Calculated properties

Crystal	Symmetry	Case	Theory	Remark	Theoretical band gap [eV]	lab value
CsCaLaBr6	P312	-	HSE06	-	5.93	-
InAlN2	P-4m2	ε_[100] = +1%, uniaxial	r2SCANh	-	2.15	Al0.5In0.5N (alloy, wurtzite, P63mc): optical gap = 2.56 eV (film, sputtered on sapphire, degenerate n-type 10^20-10^21 cm-3, Burstein-Moss shifted)
PuAgZnAs2	P3m1	-	r²SCAN	-	0.00	-
Y2Mg	I4/mmm	lattice parameters set to MgLa2 values	LDA (VWN)	-	0.00	-
Cs3HF2	P-3m1	-	HSE06	-	4.29	-
AgGeF6	P-1	-	HSE06	-	3.06	-
Ba4Ga4SnSe12	P-421c	-	HSE06+D3	-	2.51	band gap = 2.16 eV (tetragonal)
boron trifluoride	P21/c	-	HSE06	-	10.93	-
delafossite CuYO2	R-3m	ε_[11-20] = +1%, uniaxial	HSE06	-	3.88	unstrained CuYO2 (phase not stated): optical gap = 3.5 eV
C16H12CdO5	P2/c	-	HSE06	-	2.52	-
TiP2O6F2	P-3m1	-	HSE06	-	4.08	-
TeSe2	Pa-3	-	HSE06+D3(BJ)	-	0.00	-
Pt2TiMgSr	I-4m2	-	r²SCAN	-	0.00	-
Na2TlPO4	I-42m	(100) surface, 11.2 Å film	HSE06	-	3.60	-
Rb2As2Cl3F5	P1	-	HSE06	-	5.53	-
In3PtPd2Zr3	P-62m	-	HSE06	-	0.00	-
dolomite MgCaC2O6	R-3	-	GW (G0W0 from r2SCAN)	-	8.69	-
Bi2Ni2CeLa	P-4m2	-	r²SCAN	-	0.00	-
FeAu2Ga	Fm-3m	-	v2-sregTM	not the ground state	0.00	-
LuAlSi	Cmcm	-	r²SCAN	-	0.00	-
SnCa3Te4	I4/mmm	-	HSE06 with spin-orbit coupling	-	0.98	-
Hg3GeTe2F6	C2/m	-	HSE06	-	3.12	-
VNi3S4	P-43m	-	HSE06	-	1.38	-
Ga2PbO4	Ama2	-	G0W0 with spin-orbit coupling	-	5.40	-
SnAu2Y2	P42/mnm	-	r²SCAN	-	0.00	-
MoCu2O5	C2/m	-	r2SCANh	-	2.38	-
Zn3Hg3Se4Te2	P3m1	-	optB88-vdW	-	0.00	-
B2PAs	R3m	-2.4% isotropic strain within the (10-10) plane	GGA-PBEsol	-	0.67	-
Pt2Sc2Ba	I4/mmm	-	r²SCAN	-	0.00	-
Yb2Te4SO14	P-1	-	HSE06	-	3.81	-
Pu3NaCs4Br12	C2/m	-	r2SCAN+U	-	0.00	-
C54 titanium digermanide	-	-	r2SCAN-L	-	0.00	band gap = 0 eV (metallic, no gap)